Calculated properties

compound  space group  theory  CBM effective mass [mₑ]
Bi₃MnO₆  No. 36  r2SCAN+U  2.80
C₃₀H₃₀CoF₆N₆O₂  No. 2  r2SCAN+rVV10  38.00
K₂CuIrH₆  No. 164  DFT-LDA  0.71
BaSrCdF₆  No. 44  GAM  0.57